GaAl4BSb6 (space group P3m1) by PET-OMAD-S (machine-learned potential) → atomic volume 27.1 A^3/atom
BiCl8NaPb2 (space group P2/m, monoclinic) by r2SCAN+rVV10 → atomic volume 29.9 A^3/atom
Ag9La3Pd2 (space group Immm, orthorhombic) by r2SCAN meta-GGA → atomic volume 21.5 A^3/atom
AgCaISe (space group R-3m, rhombohedral) by r2SCAN+rVV10 → atomic volume 29.0 A^3/atom
AsBa3N (space group P63/mmc, hexagonal) by PET-OMAD-S+D3(BJ) (machine-learned potential) → atomic volume 27.9 A^3/atom
ordered Zn0.5Hg0.5S0.25Se0.5Te0.25 (space group Pmm2, orthorhombic) by DFT (PBEsol) → atomic volume 25.8 A^3/atom
CdPb2Se4Sn (space group R-3m, rhombohedral) by DFT (PBEsol) → atomic volume 26.3 A^3/atom
Cu3FrS2 (space group P-3m1, trigonal) by r2SCAN+rVV10 → atomic volume 27.2 A^3/atom
Cu5Pd (space group Cmmm, orthorhombic) by DFT (PBEsol) → atomic volume 11.9 A^3/atom
As2BaIr (space group R-3m, rhombohedral) by DFT (PBEsol) → atomic volume 22.0 A^3/atom
Br6K2LaRb (space group R3, rhombohedral) by MACE-MPA-0 (machine-learned potential) → atomic volume 43.6 A^3/atom
N6Si2V3 (space group R3m, rhombohedral) by r2SCAN meta-GGA → atomic volume 9.6 A^3/atom
Ca2N2S (space group C2/c, monoclinic) by r2SCAN+SOC → atomic volume 17.4 A^3/atom
FePS (space group P21/c, monoclinic) by HSE06 hybrid DFT → atomic volume 12.7 A^3/atom
ordered Mg2Zn0.5Cd0.5As2 (space group Cm, monoclinic) by PET-OMat-S (machine-learned potential) → atomic volume 21.3 A^3/atom
Hf4PdPt (space group P4/mmm, tetragonal), uniaxially strained by -2.4% along [001] by r2SCAN+SOC → atomic volume 19.1 A^3/atom